Calculated properties

Sc3Pd7Si4 (C2/m) | DFT-r2SCAN | incompressibility: 153 GPa
eulytine (bismuth orthosilicate) | BEEF-vdW | incompressibility: 53 GPa
InAl3As3Bi (P3m1) | PET-OMat-S (machine-learned potential) | incompressibility: 53 GPa
CdZrN2 (I41/amd) | PET-OMat-S (machine-learned potential) | incompressibility: 169 GPa
SrZn2Al4 (Cmmm) | DFT-r2SCAN | incompressibility: 66 GPa
CuAg2PSe4 (I-42m) | r²SCAN+rVV10 | incompressibility: 61 GPa
Ga4Ru2Y3 (C2/m) | DFT-r2SCAN | incompressibility: 102 GPa
Ti2Cr2GaS8 (Imm2) | DFT-r2SCAN | incompressibility: 70 GPa
CoSbTe (P2/m) | DFT-r2SCAN | incompressibility: 96 GPa
Si3Sb4 (P-43m) | DFT-r2SCAN | incompressibility: 47 GPa
MoPb31Se32 (I4/mmm) | r²SCAN+rVV10 | incompressibility: 54 GPa
C7H9AgF4O4S2 (P-1) | r²SCAN+rVV10 | incompressibility: 17 GPa
Re2Si3 (I4/mmm) | DFT-r2SCAN | incompressibility: 269 GPa
Ti3La2Li2O10 (I4/mmm) | DFT-r2SCAN | incompressibility: 131 GPa
Nb2W2Ta (I4/mmm) | DFT-PBEsol | incompressibility: 237 GPa
SnGa2NiO6 (R3) | r²SCAN+U | incompressibility: 204 GPa
Ta8B11 (Imm2) | DFT-r2SCAN | incompressibility: 303 GPa
In4P2BiSb (Pm), Pm-ordered, unlike-pair fraction 83% | PET-MAD-S 1.6 (machine-learned potential) | incompressibility: 51 GPa
NbAlBa4O8 (Cmmm) | DFT-r2SCAN | incompressibility: 110 GPa
MnFe2PdNi2 (P4mm) | MACE-MPA-0 (machine-learned potential) | incompressibility: 138 GPa
orthorhombic perovskite sodium magnesium hydride | DFT-r2SCAN | incompressibility: 30 GPa
MnMo3B4 (Pmm2) | DFT-r2SCAN | incompressibility: 290 GPa
rutile zinc difluoride | DFT-r2SCAN | incompressibility: 117 GPa; vs lab value: bulk modulus 110.54 GPa (rutile, 298 K, adiabatic, Hill average of single-crystal constants, ultrasonic pulse)
ZnTa2C (R-3m) | PET-MAD-S 1.6 (machine-learned potential) | incompressibility: 171 GPa
ZnV4P6O24 (P-1) | r²SCAN+U | incompressibility: 106 GPa
Zn5Au4Mg (C2/m) | DFT-r2SCAN | incompressibility: 109 GPa
GaMnCu2Te4 (I-42m) | r²SCAN+rVV10 | incompressibility: 54 GPa
Au8Pd4Sr (I4/mmm) | DFT-r2SCAN | incompressibility: 128 GPa
Pd2RhMo (P4mm) | DFT-r2SCAN | incompressibility: 219 GPa
C2H10F10N2Np2 (C2/c) | r²SCAN+rVV10 | incompressibility: 59 GPa
AlGaZnHf (Pmmm) | DFT-r2SCAN | incompressibility: 118 GPa
Hf5C4N (Immm) | DFT-r2SCAN | incompressibility: 253 GPa